When Al2Mo in P-3m1 is calculated with PBEsol, the unit-cell volume (3 atoms) is 44.59 Å³.